Calculations on Pm-3m KZnF3(110) on Pm-3m BaSnO3(110), fit 2 with r2SCAN+rVV10 with HSE06 band edges yield a VBM of KZnF$_3$ relative to BaSnO$_3$ of -1.22 eV and a CBM of KZnF$_3$ relative to BaSnO$_3$ of 2.57 eV.
With r2SCAN+rVV10 with HSE06 band edges, we obtain for a film of cubic SrTiO$_3$(100) on tetragonal CuInSe$_2$(110) a VBM of SrTiO$_3$ relative to CuInSe$_2$ of -1.90 eV and a CBM of SrTiO$_3$ relative to CuInSe$_2$ of 0.699 eV.
With r2SCAN+rVV10 with HSE06 band edges, we obtain for Fm-3m MgO(100) on I4/mmm Sr4P2O(001) a VBM of MgO relative to Sr$_4$P$_2$O of -2.76 eV and a CBM of MgO relative to Sr$_4$P$_2$O of 2.02 eV.
With r2SCAN+rVV10 with HSE06 band edges, we obtain for P63/mmc CuScO2(10-10) on Fdd2 PtF4(110) a VBM of CuScO$_2$ relative to PtF$_4$ of 1.11 eV and a CBM of CuScO$_2$ relative to PtF$_4$ of 1.46 eV.
Calculations on a film of tetragonal SnO$_2$(110) on cubic AlP(110) with r2SCAN+rVV10 with HSE06 band edges yield a VBM of SnO$_2$ relative to AlP of -1.94 eV and a CBM of SnO$_2$ relative to AlP of -1.35 eV.
With r2SCAN+rVV10 with HSE06 band edges, we obtain for a film of β-In$_2$S$_3$(001) on hexagonal GaN(11-20) a VBM of In$_2$S$_3$ relative to GaN of -0.68 eV and a CBM of In$_2$S$_3$ relative to GaN of -1.95 eV.
Calculations on R-3m Bi2Se3(0001) on P42/nmc HfO2(101) with r2SCAN+rVV10 with HSE06 band edges yield a VBM of Bi$_2$Se$_3$ relative to HfO$_2$ of 2.27 eV.
Calculations on a film of orthorhombic Sr$_3$GeO(100) on monoclinic MgWO$_4$(110) with r2SCAN+rVV10 with HSE06 band edges yield a VBM of Sr$_3$GeO relative to MgWO$_4$ of 4.72 eV and a CBM of Sr$_3$GeO relative to MgWO$_4$ of 0.561 eV.
With r2SCAN+rVV10 with HSE06 band edges, we obtain for I-42d AgAlS2(101) on I-42d ZnSiAs2(101) (remark: this method missed its lab check) a VBM of AgAlS$_2$ relative to ZnSiAs$_2$ of -1.03 eV.
Calculations on P63/m Si3N4(10-10) on P63/mmc AgCoO2(0001) with r2SCAN+rVV10 with HSE06 band edges yield a VBM of Si$_3$N$_4$ relative to AgCoO$_2$ of -0.531 eV and a CBM of Si$_3$N$_4$ relative to AgCoO$_2$ of 2.46 eV.
With r2SCAN+rVV10, we obtain for a film of cubic CuBr(100) on cubic ZnS(100), fit 2 (remark: not checked against measurements) a VBM of CuBr relative to ZnS of 1.74 eV and a CBM of CuBr relative to ZnS of -0.10 eV.
Calculations on R-3m KErTe2(0001) on R-3m RbTmO2(0001), fit 4 with r2SCAN+rVV10 with HSE06 band edges (remark: 4f levels left out) yield a VBM of KErTe$_2$ relative to RbTmO$_2$ of 1.30 eV and a CBM of KErTe$_2$ relative to RbTmO$_2$ of -2.17 eV.
With r2SCAN+rVV10 with HSE06 band edges, we obtain for F-43m ZnSe(110) on I4/mmm Ba2ZnN2(001) a VBM of ZnSe relative to Ba$_2$ZnN$_2$ of -2.35 eV and a CBM of ZnSe relative to Ba$_2$ZnN$_2$ of -1.19 eV.
Calculations on a film of SiO$_2$(100) (P4$_1$2$_1$2) on rhombohedral BaTiO$_3$(11-20) with r2SCAN+rVV10 with HSE06 band edges yield a VBM of SiO$_2$ relative to BaTiO$_3$ of -1.58 eV and a CBM of SiO$_2$ relative to BaTiO$_3$ of 2.31 eV.
With r2SCAN+rVV10 with HSE06 band edges, we obtain for I-42d AgInS2(101) on I-42d ZnSiAs2(101), fit 2 (remark: this method missed its lab check) a VBM of AgInS$_2$ relative to ZnSiAs$_2$ of -0.41 eV and a CBM of AgInS$_2$ relative to ZnSiAs$_2$ of -0.65 eV.
Calculations on I4/mmm La2O2Te(103) on Pm-3m TlCl(110) with r2SCAN+rVV10 with HSE06 band edges yield a VBM of La$_2$O$_2$Te relative to TlCl of 1.67 eV and a CBM of La$_2$O$_2$Te relative to TlCl of 2.02 eV.
With r2SCAN+rVV10 with HSE06 band edges, we obtain for a film of cubic BaO(100) on trigonal SrMg$_2$As$_2$(0001) a VBM of BaO relative to SrMg$_2$As$_2$ of -2.07 eV and a CBM of BaO relative to SrMg$_2$As$_2$ of -0.70 eV.
Calculations on a film of rock-salt MgO(100) on rhombohedral GeTe(11-20) with r2SCAN+rVV10 with HSE06 band edges yield a VBM of MgO relative to GeTe of -1.57 eV and a CBM of MgO relative to GeTe of 4.41 eV.
Calculations on a film of orthorhombic Sc$_2$S$_3$(001) on trigonal SrMg$_2$As$_2$(0001) with r2SCAN+rVV10 with HSE06 band edges yield a VBM of Sc$_2$S$_3$ relative to SrMg$_2$As$_2$ of -1.38 eV and a CBM of Sc$_2$S$_3$ relative to SrMg$_2$As$_2$ of -1.31 eV.
With r2SCAN+rVV10 with HSE06 band edges, we obtain for a film of cubic RbBr(100) on orthorhombic Ba$_2$ZnAs$_2$(010) a VBM of RbBr relative to Ba$_2$ZnAs$_2$ of -3.89 eV and a CBM of RbBr relative to Ba$_2$ZnAs$_2$ of 0.351 eV.
Calculations on I-42d CdGeAs2(110) on I-42d AgGaSe2(110) with r2SCAN+rVV10 (remark: not checked against measurements) yield a VBM of CdGeAs$_2$ relative to AgGaSe$_2$ of 0.47 eV and a CBM of CdGeAs$_2$ relative to AgGaSe$_2$ of -0.23 eV.
Calculations on a film of rhombohedral GaF$_3$(01-12) on cubic K$_2$Pt(111) with r2SCAN+rVV10 with HSE06 band edges yield a VBM of GaF$_3$ relative to K$_2$Pt of -7.39 eV and a CBM of GaF$_3$ relative to K$_2$Pt of -1.45 eV.
With r2SCAN+rVV10 with HSE06 band edges, we obtain for a film of rock-salt MgO(100) on hexagonal Sc$_2$O$_2$S(0001) a VBM of MgO relative to Sc$_2$O$_2$S of -1.20 eV and a CBM of MgO relative to Sc$_2$O$_2$S of 2.25 eV.
Calculations on a film of cubic PbS(110) on cubic Ge(110), fit 3 with r2SCAN+rVV10 with HSE06 band edges yield a VBM of PbS relative to Ge of -0.606 eV and a CBM of PbS relative to Ge of -0.833 eV.
Calculations on P63/mmc InSe(0001) on C2/c Y2SiO5(10-1) with r2SCAN+rVV10 with HSE06 band edges yield a VBM of InSe relative to Y$_2$SiO$_5$ of 2.02 eV and a CBM of InSe relative to Y$_2$SiO$_5$ of -3.42 eV.
With r2SCAN+rVV10 with HSE06 band edges, we obtain for a film of cubic KCl(100) on rhombohedral LiRhO$_2$(0001) a VBM of KCl relative to LiRhO$_2$ of -2.26 eV and a CBM of KCl relative to LiRhO$_2$ of 0.956 eV.
Calculations on a film of orthorhombic Ca$_3$GeO(121) on trigonal Si$_3$N$_4$(10-10) with r2SCAN+rVV10 with HSE06 band edges yield a VBM of Ca$_3$GeO relative to Si$_3$N$_4$ of 2.65 eV and a CBM of Ca$_3$GeO relative to Si$_3$N$_4$ of -2.89 eV.
Calculations on a film of orthorhombic TcP$_3$(100) on InSe(0001) (P-6m2) with r2SCAN+rVV10 with HSE06 band edges yield a VBM of TcP$_3$ relative to InSe of 0.16 eV and a CBM of TcP$_3$ relative to InSe of 0.01 eV.
With r2SCAN+rVV10 with HSE06 band edges, we obtain for a film of L-Mg$_2$NF(001) on palmierite-type Ba$_3$V$_2$O$_8$(0001) a VBM of Mg$_2$NF relative to Ba$_3$V$_2$O$_8$ of 2.53 eV and a CBM of Mg$_2$NF relative to Ba$_3$V$_2$O$_8$ of 0.856 eV.
Calculations on a film of tetragonal Tb$_2$O$_2$Te(103) on rhombohedral KErS$_2$(10-14) with r2SCAN+rVV10 with HSE06 band edges (remark: 4f levels left out) yield a VBM of Tb$_2$O$_2$Te relative to KErS$_2$ of 1.42 eV and a CBM of Tb$_2$O$_2$Te relative to KErS$_2$ of -0.01 eV.
With r2SCAN+rVV10 with HSE06 band edges, we obtain for a film of tetragonal MgH$_2$(110) on monoclinic Ba$_2$ZnO$_3$(010) a VBM of MgH$_2$ relative to Ba$_2$ZnO$_3$ of -3.20 eV and a CBM of MgH$_2$ relative to Ba$_2$ZnO$_3$ of -2.79 eV.
With r2SCAN+rVV10 with HSE06 band edges, we obtain for a film of tetragonal ZrO$_2$(100) on α-GaGeTe(0001), fit 2 a VBM of ZrO$_2$ relative to GaGeTe of -2.15 eV and a CBM of ZrO$_2$ relative to GaGeTe of 2.74 eV.